At the SevenNet-0 (machine-learned potential) level, Au2Mo2O7 (P-1, no. 2) shows a cell volume V (Z = 2) of 354.0 Å³.
According to r²SCAN+rVV10, BrF8Nb (C2, no. 5) has a conventional cell volume of 321.2 Å³, a number of atoms in the cell of 20 and a volume per atom of 16.06 Å³.
At the r²SCAN+rVV10 level, Br5Cs6I (C2/m, no. 12) shows a unit-cell volume (Z = 2) of 1166 Å³.
At the HSE06 level, V6CrOs4Ru (Imm2) shows a cell volume V (Z = 2) of 313.8 Å³ and a volume per atom of 13.08 Å³.